Within r2SCAN+rVV10, Ba2LaAlS5 (space group Cmc21) is found to have a mean onsite force constant of the barium atoms of 76 N/m, a mean onsite force constant of the lanthanum atoms of 143 N/m, a mean onsite force constant of the aluminum atoms of 176 N/m and a mean onsite force constant of the sulfur atoms of 98 N/m.

HgCd4Se5 (space group R3m) was studied in r2SCAN+rVV10, where its mean onsite force constant of the mercury atoms equals 69 N/m, its mean onsite force constant of the cadmium atoms equals 89 N/m and its mean onsite force constant of the selenium atoms equals 115 N/m.

Within r2SCAN, Ga2O3 (gallium oxide) (space group P63/mmc) is found to have a mean onsite force constant of the gallium atoms of 297 N/m and a mean onsite force constant of the oxygen atoms of 248 N/m.

Cd4TeS3 (space group R3m) was studied in r2SCAN+rVV10, where its mean onsite force constant of the cadmium atoms equals 90 N/m, its mean onsite force constant of the tellurium atoms equals 128 N/m and its mean onsite force constant of the sulfur atoms equals 117 N/m.

Within r2SCAN+rVV10, K3VS4 (potassium tetrathiovanadate) (space group Pnma) is found to have a mean onsite force constant of the potassium atoms of 32 N/m, a mean onsite force constant of the vanadium atoms of 409 N/m and a mean onsite force constant of the sulfur atoms of 122 N/m.

Within r2SCAN+U, Sc2V2O7 (space group P-1) is found to have a mean onsite force constant of the scandium atoms of 229 N/m, a mean onsite force constant of the vanadium atoms of 469 N/m and a mean onsite force constant of the oxygen atoms of 204 N/m.

Li2CaSiO4 (lithium calcium silicate) (space group I-42m) was studied in r2SCAN, where its mean onsite force constant of the lithium atoms equals 88 N/m, its mean onsite force constant of the calcium atoms equals 126 N/m, its mean onsite force constant of the silicon atoms equals 734 N/m and its mean onsite force constant of the oxygen atoms equals 271 N/m.

Cd2GeP4 (space group Pnma) was studied in r2SCAN, where its mean onsite force constant of the cadmium atoms equals 80 N/m, its mean onsite force constant of the germanium atoms equals 209 N/m and its mean onsite force constant of the phosphorus atoms equals 174 N/m.

CdInBr3 (space group Pnma) was studied in r2SCAN+rVV10, where its mean onsite force constant of the cadmium atoms equals 73 N/m, its mean onsite force constant of the indium atoms equals 17 N/m and its mean onsite force constant of the bromine atoms equals 49 N/m.

Pr2SnS5 (space group Pbam) was studied in r2SCAN, where its mean onsite force constant of the praseodymium atoms equals 118 N/m, its mean onsite force constant of the tin atoms equals 153 N/m and its mean onsite force constant of the sulfur atoms equals 106 N/m.

Within r2SCAN+rVV10, Mg2CdZn2Se5 (space group Imm2) is found to have a mean onsite force constant of the magnesium atoms of 103 N/m, a mean onsite force constant of the cadmium atoms of 95 N/m, a mean onsite force constant of the zinc atoms of 96 N/m and a mean onsite force constant of the selenium atoms of 125 N/m.

Within r2SCAN, InPO4·H2O (space group P-1) is found to have a mean onsite force constant of the indium atoms of 277 N/m, a mean onsite force constant of the hydrogen atoms of 251 N/m, a mean onsite force constant of the phosphorus atoms of 1001 N/m and a mean onsite force constant of the oxygen atoms of 389 N/m.

alpha-cesium antimony chloride (space group P-3m1) was studied in r2SCAN+rVV10, where its mean onsite force constant of the cesium atoms equals 18 N/m, its mean onsite force constant of the antimony atoms equals 157 N/m and its mean onsite force constant of the chlorine atoms equals 46 N/m.

Within r2SCAN, Na2CuF4 (space group P21/c) is found to have a mean onsite force constant of the sodium atoms of 60 N/m, a mean onsite force constant of the copper atoms of 255 N/m and a mean onsite force constant of the fluorine atoms of 100 N/m.

MgCd2O3 (space group Cc) was studied in r2SCAN, where its mean onsite force constant of the magnesium atoms equals 204 N/m, its mean onsite force constant of the cadmium atoms equals 148 N/m and its mean onsite force constant of the oxygen atoms equals 174 N/m.

YCu7O12 (space group Im-3) was studied in r2SCAN, where its mean onsite force constant of the yttrium atoms equals 120 N/m, its mean onsite force constant of the copper atoms equals 335 N/m and its mean onsite force constant of the oxygen atoms equals 212 N/m.